Task: estimate the DFT (r2SCAN) result for CaMgIn (space group Pnma, orthorhombic).
Answer: electric field gradient V_zz at Ca 0.90 ×10²¹ V/m², EFG asymmetry parameter η at the Ca site 0.56, Ca quadrupolar coupling constant C_Q (absolute value) 0.884 MHz, highest pure quadrupole resonance frequency of calcium 0.183 MHz, electric field gradient V_zz at Mg 0.65 ×10²¹ V/m² and EFG asymmetry parameter η at the Mg site 0.50

Q: What does r2SCAN + SOC give for Li3PrSb2 (space group P-3m1, trigonal) (remark: The undoped crystal's own electrons and holes change the coefficient by 10 μV/K or more up to 10¹⁹ per cm³ at 300 K, up to 10²⁰ at 600 K and up to 10²⁰ at 900 K, and the second set's often at heavier doping and lower temperature too. Those values, of which some even have their sign reversed, hang on the overlap, and on giving electrons and holes the same relaxation time. r2SCAN can close a real gap. In the DFT code and without spin-orbit coupling, HSE06 gives these bands a gap of 0.07 eV)?
A: The thermopower S (undoped, a direction, 300 K) is -87 uV/K, the thermopower S (undoped, a direction, 600 K) is -87 uV/K, the thermopower S (undoped, a direction, 900 K) is -79 uV/K, the thermopower S (undoped, c direction, 300 K) is 16 uV/K, the thermopower S (undoped, c direction, 600 K) is 34 uV/K and the thermopower S (undoped, c direction, 900 K) is 50 uV/K.

Q: What does r2SCAN with HSE06 band edges give for an interstitial Cu atom in LiAuF4 (lithium tetrafluoroaurate) (space group C2/c, monoclinic)?
A: The (+1/+2) double donor level above the valence band is 1.25 eV, the (+1/+2) double donor level below the conduction band is 3.08 eV, the (0/+1) donor level above the valence band is 2.71 eV, the (0/+1) donor level below the conduction band is 1.62 eV, the (−1/0) acceptor level above the valence band is 3.23 eV and the (−1/0) acceptor level below the conduction band is 1.10 eV.

Q: What does DFT-PBEsol give for the (100) facet of Mg2VRh5B2 (space group P4/mbm, tetragonal)?
A: The surface formation energy is 2.27 J/m2.